{"formula": "monoclinic C11H14BrKN4O2Pt", "sg": "C2/m, #12", "xc": "r²SCAN+rVV10", "unit cell volume (136 atoms) [Å³]": 1438}
{"formula": "tetragonal UAs2", "sg": "P4/nmm, #129", "xc": "PET-OMat (a learned potential that was trained on PBE), at its own relaxed structure and not DFT's", "unit cell volume (Z = 2) [Å³]": 127.1, "volume per atom [Å³]": 21.18}
{"formula": "BaZnIn3", "sg": "I-4m2", "xc": "optB86b-vdW", "unit cell volume [Å³]": 278.1, "number of atoms in the cell": 10}
{"formula": "trigonal Y6PtCu23Zn6", "sg": "P3m1, #156", "xc": "PBEsol", "unit cell volume [Å³]": 516.6, "number of atoms in the cell": 36}